First-principles data

Formula, Space group, Case, Functional, Remark, Energy of substitution [eV]
cubic InLiRb₂F₆, Fm3̄m, "Tl_Rb, 1/8 substitution", HSE06, -, 2.28
triclinic CrSr₂N₃, P1̄, "Ba_Sr (site 1 of 2), 1/12 substitution", r2SCAN, -, 0.42
Mg4STe3, Pmm2, "Cl substituting for S, 1 in 4", LDA, doubtful: it includes the strain energy of another functional's geometry, 1.09
monoclinic ordered Hf₀.₇₅Ti₀.₂₅N, C2/m, "O_N (site 1 of 5), 1/24 substitution", MACE-MPA-0 (machine-learned potential), -, -1.38
MgCd6Se3Te4, R3m, "In substituting for Cd (site 5 of 6), 1 in 18", PBEsol, -, 0.64
rhombohedral Al₂GaInO₆, R3m, "Pb_In, 1/4 substitution", SevenNet-l3i5 (machine-learned potential), -, 2.80
tetragonal AlIr₃V₂, P4/mmm, "Ge_Al, 1/4 substitution", PET-OMat-S (machine-learned potential), -, 1.66
monoclinic YK₂SbSe₄, P2/m, "N_Se (next to 1 Sb and 2 Y), 1/16 substitution", PET-MAD-S 1.6 (machine-learned potential), -, 2.14
Sr3CaO4, Cmmm, "P substituting for O (next to 2 Ca and 4 Sr), 1 in 16", WC, doubtful: it includes the strain energy of another functional's geometry, 6.57
Mg4Rh2AuCu, R-3m, "In substituting for Mg (14-fold site), 1 in 16", PET-OMAD-S (machine-learned potential), -, 0.00
trigonal AlIn₂N₃, P3m1, "O_N (site 2 of 6), 1/18 substitution", PBEsol, -, -2.20
fergusonite NbLuO₄, C2/c, "P_O (3-fold site), 1/16 substitution", r2SCAN+D3(BJ)-ATM, -, 7.95